First-principles data

r2SCAN run on Y2SeS in R-3m, rhombohedral finished: DOS(EF) = 0.33 per eV per atom